DFT results

| Formula | Symmetry | Case | Theory | Remark | Result |
|---|---|---|---|---|---|
| Bi$_{15}$Po$_{2}$O$_{16}$Cl$_{15}$ | P4mm | - | HSE06+D3 | - | density 8.25 g/cm³; energy above competing phases 46 meV/atom |
| MgP$_{4}$O$_{6}$Cl$_{10}$ | P$\bar{1}$ | - | r2SCAN+rVV10 | - | shear modulus 5 GPa; Young's modulus 12 GPa |
| CuY$_{3}$SiS$_{7}$ | P6$_{3}$ | - | r2SCAN meta-GGA | - | electron Frohlich coupling 1.45; electron polaron binding 51 meV; electron polaron mass 1.0 m_e; hole Frohlich coupling 1.90; hole polaron binding 66 meV; hole polaron mass 1.8 m_e |
| Fm-3m VN(100) on P42/n Ag4SiO4(111) | - | - | r2SCAN+rVV10 with HSE06 band edges | this method failed a lab check: a barrier's change between two metals on one substrate | electron barrier 0.71 eV; hole barrier 1.09 eV |
| NaLa(SO4)2·H2O | P3121 | - | r2SCAN meta-GGA | - | formation energy -2.02 eV per atom |
| BeGeP2 | I-42d | - | r2SCAN meta-GGA | - | static dielectric constant 10.7 |
| Rh$_{4}$Np$_{3}$P$_{4}$ | Immm | - | r2SCAN meta-GGA | - | net spin moment (with spin-orbit coupling) 3.58 μB per formula unit |
| Ho2NiSn6 | Cmmm | - | r2SCAN meta-GGA | - | unscreened plasma energy of free electrons 4.55 eV; least unscreened plasma energy over polarisations 2.63 eV; lowest plasmon 14.25 eV; plasmonic quality −ε1/ε2 at 633 nm 0.18; sunlight absorbed by an opaque piece 38 %; daylight through a 10 nm film 21 % |
| Cr$_{5}$GaSe$_{8}$ | C2/m | - | HSE06 hybrid DFT | - | calculated least direct gap 0.95 eV |
| NiLa$_{2}$P$_{2}$ | P6$_{3}$/mmc | - | r2SCAN meta-GGA | - | nearest neighbours (Ni–P) 2.38 Å; nearest neighbours (La–P) 2.98 Å |
| Fr2RbRuF6 | Fm-3m | - | r2SCAN meta-GGA | - | volume 20.5 Å³ per atom |
| BeB2C2 | Pmc21 | - | the RPA on formation and cohesion (on r2SCAN's orbitals) | - | formation energy by the RPA -0.17 eV per atom; cohesive energy by the RPA 5.89 eV per atom |
| orthorhombic Ta$_{3}$N$_{5}$ (110) on tetragonal BiOF (001) | - | - | r2SCAN+rVV10 | - | work of separation 0.96 J/m²; shortest distance across 2.15 Å; interface dipole 0.95 eV |
| amorphous Si$_{32.7}$Al$_{4.9}$O$_{41.8}$N$_{20.6}$ | - | - | r2SCAN meta-GGA | a learned potential made the glass | formation energy -2.219 eV/atom |
| Cs3K3HgF8 | R-3m | - | r2SCAN meta-GGA | - | calculated least direct gap 3.93 eV; calculated band gap with spin-orbit coupling 3.78 eV |
| AuLa$_{4}$LiO$_{8}$ | Cmmm | electron carriers | HSE06 with spin–orbit coupling | - | Seebeck coefficient at 600 K (doping 1e+18 per cm³) -657 μV/K; Seebeck coefficient at 600 K (doping 1e+19 per cm³) -458 μV/K; Seebeck coefficient at 600 K (doping 1e+20 per cm³) -260 μV/K; Seebeck coefficient at 600 K (doping 1e+21 per cm³) -75 μV/K |